Simulation summary

Q: What does PBEsol+SOC give for H1 Ir1 S2 in P3m1?
A: The theoretical band gap is 1.35 eV.

Task: estimate the r²SCAN+U+rVV10 result for Bi3 Cl1 Mn2 O6 in P2/c.
Answer: volume 17.2 Å³ per atom

Q: What does r2SCAN give for B7 Na3 O12 in P1̄?
A: The nearest neighbours (B–O) is 1.35 Å and the nearest neighbours (Na–O) is 2.23 Å.

Q: What does r²SCAN+rVV10 give for Cd2 Cs1 Mg1 Rb1 Te4 in Ima2?
A: The volume is 36.8 Å³ per atom.